First-principles data

1. TiCu₃Al (R3̄m, No. 166): r2SCAN largest atom-resolved magnetic moment 0.66 Bohr magnetons, saturation magnetisation μ_0M_s 0.20 T, absolute value of the spin polarization at E_F 13 %, E(lowest non-FM order) − E(FM) 6 meV per magnetic atom
2. Bi₃Te₂Se (P3̄m1, No. 164): r2SCAN+rVV10 shear modulus G 18.8 GPa, Young's modulus 47.3 GPa, transverse contraction ratio 0.26, volumetric mass density 7.98 g/cm³, inverse volume compressibility 30.0 GPa, universal anisotropy index A^U 2.0
3. La₃Zn₂Ga (P4/mmm, No. 123), +1.5% biaxial strain in the (100) plane: PBEsol softest optical mode frequency at q = 0 (negative if unstable) 58.27 cm⁻¹
4. Nb₃Mn₂₀C₆ (Fm3̄m, No. 225): r2SCAN magnetization M 0.00 μB/atom
5. Ni₂AgSn₄ (R3̄m, No. 166): r2SCAN volumetric mass density 8.359 g/cm³, ⟨d_NN⟩ 2.637 angstrom, lattice constant a 4.243 angstrom, average Ag-site bond length (8 nearest neighbors) 2.850 angstrom
6. BaGa₂As₂ (P2₁/c, No. 14), at 600 K: r2SCAN+rVV10 lattice component of thermal conductivity (κ_l) 1.2 W m-1 K-1, isotopically pure lattice thermal conductivity 1.3 W m-1 K-1, polycrystalline lattice thermal conductivity (100 nm grain size) 1.0 W m-1 K-1, lattice component of thermal diffusivity 0.78 mm²/s, ρc_v 1.61 MJ/(m³ K), anharmonic phonon line width in % of frequency (heat-capacity-weighted average) 3.1
7. SrCaMgSbAs (Cmc2₁, No. 36): r2SCAN+rVV10 absolute value of eQV_zz/h at the calcium nucleus 1.56 MHz, max. NQR freq. (Ca) 0.323 MHz, zz component of the Mg electric-field-gradient tensor in its principal axis system 0.89 ×10²¹ V/m², asymmetry parameter η of the Mg EFG tensor 0.33, absolute value of eQV_zz/h at the magnesium nucleus 4.29 MHz, max. NQR freq. (Mg) 1.26 MHz
8. Cs₂TlCl₅ (I4mm, No. 107), -0.75% uniaxial strain along [110]: HSE06 calculated energy band gap 3.61 eV
9. Sb₂Te₂S (Pnma, No. 62): r2SCAN+rVV10 enthalpy of formation -0.12 eV atom⁻¹
10. Gd₃MoO₇ (Pnma, No. 62): r2SCAN+U shifted to the HSE06 gap calculated offset of the absorption onset above the band gap 0.45 eV, lowest photon energy with direct absorption coefficient α_dir ≥ 10 μm⁻¹ 3.84 eV, coefficient of direct absorption for 589 nm light 0.45 per μm, theoretical maximum power conversion efficiency of a 0.5 μm thick solar cell from direct absorption 12.8 %
11. Ac4NiRhBr2 (P2/m): r2SCAN+rVV10 plasma energy 2.70 eV, root mean square (RMS) electron velocity on the Fermi surface 4.43 ×10⁵ m/s, interconnect figure of merit ρλ 31.5 ×10⁻¹⁶ Ω m², minimum unscreened plasma frequency 0.86 eV, largest intraband plasma frequency 3.28 eV, electrical resistivity times electron mean free path (ρ·λ) for transport along the best axis 21.5 ×10⁻¹⁶ Ω m²
12. La₂Ag₄Al₅ (Immm, No. 71): r2SCAN (remark: metallic, and in good metals electrons carry most of the heat) K/G 1.86, longitudinal sound velocity 4.72 km/s, shear sound velocity 2.64 km/s, mean acoustic wave velocity 2.94 km/s, Θ_D 316 K, minimum phonon thermal conductivity 0.73 W m-1 K-1
13. Ba₂LaAuO₄(O₂) (Pc, No. 7): r2SCAN, harmonic ω_max (r2SCAN) 956 cm⁻¹, r2SCAN frequency of the softest cell-doubling mode (imaginary shown as negative) 27 cm⁻¹, r2SCAN ratio of the top to the bottom of the first phonon gap (1 if gapless) 1.33, one-dimensional root-mean-square displacement of gold at 0 K from r2SCAN 0.031 angstrom, centroid of the Au-projected phonon DOS calculated with r2SCAN 144 cm⁻¹, r²SCAN average force constant of gold 439 N/m
14. Mg₂Pt₄Ga₃ (Cmce, No. 64): r2SCAN real dielectric function ε_1(633 nm) -11, imaginary part of the dielectric constant at a wavelength of 633 nm 14
15. Li₃U₂ZrS₆ (C2/m, No. 12): r2SCAN enthalpy of formation -1.73 eV atom⁻¹
16. Zr(0001) on Al-ended Ti2AlC(0001) (211 MAX structure): r2SCAN+rVV10 (remark: this method failed its lab check) interface separation energy 3.46 J/m², W_adh (upper limit 2 × metal surface energy) 3.46 J/m², Young's contact angle 39 °